| Formula | Symmetry | Method | Remark | Result |
|---|---|---|---|---|
| Y2Ge2Bi | P4/mbm | r²SCAN | - | energy above the convex hull 133 meV atom⁻¹; energy of cohesion 4.39 eV/atom; density of states at the Fermi energy 0.48 per eV per atom; band value of the electronic specific heat coefficient 5.65 mJ/(mol K²); mass density 7.28 g/cm³; SOC-corrected formation energy -0.714 eV/atom |
| Sr2In2Bi2P | C2/m | r2SCAN+rVV10 | - | energy above the convex hull 85 meV atom⁻¹; energy of cohesion 3.22 eV/atom; density of states at the Fermi energy 0.27 per eV per atom; band value of the electronic specific heat coefficient 4.41 mJ/(mol K²); mass density 6.63 g/cm³; SOC-corrected formation energy -0.678 eV/atom |
| CaYCuAu | Amm2 | r²SCAN | - | energy above the convex hull 58 meV atom⁻¹; energy of cohesion 3.90 eV/atom; density of states at the Fermi energy 0.62 per eV per atom; band value of the electronic specific heat coefficient 5.84 mJ/(mol K²); mass density 6.92 g/cm³; SOC-corrected formation energy -0.531 eV/atom |
| ScPdGa$_3$ | Pm$\bar{3}$m | r²SCAN | - | energy above the convex hull 27 meV atom⁻¹; energy of cohesion 3.96 eV/atom; density of states at the Fermi energy 0.41 per eV per atom; band value of the electronic specific heat coefficient 4.80 mJ/(mol K²); mass density 7.23 g/cm³ |
| YCu$_2$Al$_5$ | Immm | r²SCAN | - | energy above the convex hull 12 meV atom⁻¹; energy of cohesion 4.11 eV/atom; density of states at the Fermi energy 0.27 per eV per atom; band value of the electronic specific heat coefficient 5.04 mJ/(mol K²); mass density 4.37 g/cm³ |
| CaMg$_5$In$_6$ | Immm | r²SCAN | - | energy above the convex hull 42 meV atom⁻¹; energy of cohesion 2.29 eV/atom; density of states at the Fermi energy 0.39 per eV per atom; band value of the electronic specific heat coefficient 11.0 mJ/(mol K²); mass density 4.99 g/cm³ |
| Rb$_4$LiCe$_3$Se$_8$ | R$\bar{3}$m | r2SCAN+rVV10 | - | energy above the convex hull 38 meV atom⁻¹; energy of cohesion 4.24 eV/atom; density of states at the Fermi energy 0.92 per eV per atom; band value of the electronic specific heat coefficient 34.7 mJ/(mol K²); mass density 4.67 g/cm³ |
| La$_3$MgPt$_2$AuIn$_2$ | Amm2 | r²SCAN | - | energy above the convex hull 0.0 meV atom⁻¹; energy of cohesion 4.66 eV/atom; density of states at the Fermi energy 0.72 per eV per atom; band value of the electronic specific heat coefficient 15.30 mJ/(mol K²); mass density 9.55 g/cm³; SOC-corrected formation energy -0.976 eV/atom |
| PmTh$_2$Pd | Cmcm | r²SCAN | 4f levels left out | energy above the convex hull 36 meV atom⁻¹; density of states at the Fermi energy 1.01 per eV per atom; band value of the electronic specific heat coefficient 9.52 mJ/(mol K²); mass density 10.29 g/cm³; SOC-corrected formation energy -0.390 eV/atom |
| Fe$_2$CoPt$_2$ | C2/m | r²SCAN | - | energy above the convex hull 72 meV atom⁻¹; energy of cohesion 5.31 eV/atom; density of states at the Fermi energy 0.55 per eV per atom; band value of the electronic specific heat coefficient 6.45 mJ/(mol K²); mass density 13.88 g/cm³; SOC-corrected formation energy -0.216 eV/atom |
| La$_6$GeAs$_3$S$_2$ | C2/m | r2SCAN+rVV10 | - | energy above the convex hull 15 meV atom⁻¹; energy of cohesion 5.65 eV/atom; density of states at the Fermi energy 0.22 per eV per atom; band value of the electronic specific heat coefficient 6.4 mJ/(mol K²); mass density 5.84 g/cm³ |
| Heusler Fe$_2$TiSn | Fm$\bar{3}$m | r²SCAN | - | energy above the convex hull 69 meV atom⁻¹; energy of cohesion 4.43 eV/atom; density of states at the Fermi energy 0.55 per eV per atom; band value of the electronic specific heat coefficient 5.20 mJ/(mol K²); mass density 8.01 g/cm³; SOC-corrected formation energy -0.115 eV/atom |